First-principles data

According to DFT-r2SCAN, Al₄Cu₁₅Ge (P4/mmm, tetragonal) has a hyperbolic bandwidth of 0.00 eV and an interband ε2 averaged over 800–2500 nm of 16. According to DFT-r2SCAN, MgHf4SnC2 (P-6m2) has a hyperbolic bandwidth of 0.02 eV and an interband ε2 averaged over 800–2500 nm of 31. According to DFT-r2SCAN, InGa3Sn3 (P63/m) has a hyperbolic bandwidth of 0.00 eV and an interband ε2 averaged over 800–2500 nm of 116. At the DFT-r2SCAN level, Sn₃AuPt₄La₂ (P-4m2, tetragonal) shows a hyperbolic bandwidth of 0.00 eV and an interband ε2 averaged over 800–2500 nm of 32. According to DFT-r2SCAN, Bi₂Pd₇Se₂ (C2/m, monoclinic) has a hyperbolic bandwidth of 0.00 eV and an interband ε2 averaged over 800–2500 nm of 32. According to DFT-r2SCAN, Zr6P5 (C2/m) has a hyperbolic bandwidth of 0.00 eV and an interband ε2 averaged over 800–2500 nm of 40. According to DFT-r2SCAN, Ni₉TiAs₂ (P4/mmm, tetragonal) has a hyperbolic bandwidth of 0.00 eV and an interband ε2 averaged over 800–2500 nm of 49. According to DFT-r2SCAN, Ga₃IrLa₂ (Fmmm, orthorhombic) has a hyperbolic bandwidth of 0.00 eV and an interband ε2 averaged over 800–2500 nm of 42.